First-principles data

With r²SCAN, we obtain for Sn₃O₄ (P2₁/c, monoclinic) an average O 1s screening shift of 1.27 eV.